Calculated properties

According to DFT (r2SCAN), VO in R-3m has a cell volume (hexagonal axes, Z = 3) of 52.56 Å³. According to HISS, SrAg2In in F-43m has a volume of the conventional unit cell (Z = 4) of 396.9 Å³ and a volume per atom of 24.81 Å³. At the rVV10 level, SnHgSeTe in Pm shows a volume of the unit cell (8 atoms) of 235.0 Å³. According to DFT-PBEsol, LaCuIn3 in I4mm has a cell volume (Z = 2) of 232.2 Å³.